Calculated properties

* AlPtRuTi (F-43m, cubic): r2SCAN meta-GGA cell volume V (Z = 4) 230.6 Å³, volume per atom 14.41 Å³
* α-Bi2SeO5: optPBE-vdW cell volume (Z = 8) 1064 Å³
* rock-salt VO (Fm-3m, cubic): PET-OMATPES (a learned potential that was trained on r2SCAN), at its own relaxed structure and not DFT's volume of the conventional unit cell 83.36 Å³, number of atoms in the cell 8
* La5Ni2Al3 (Cmcm): r2SCAN meta-GGA volume of the unit cell (Z = 4) 1023 Å³
* TaYO4 (P21/c, monoclinic): DFT (PBEsol) unit cell volume 155.9 Å³, number of formula units Z 2
* Pa3LiK4Se8 (R-3m, rhombohedral): r2SCAN+rVV10 volume of the conventional unit cell (hexagonal axes) 1392 Å³, number of atoms in the cell 48
* GaAlZn4La6 (I4/mmm, tetragonal): DFT (PBEsol) cell volume V 608.4 Å³, number of formula units Z 2
* MnCrAs (P-62m, hexagonal): r2SCAN meta-GGA unit cell volume (9 atoms) 142.3 Å³, volume per atom 15.81 Å³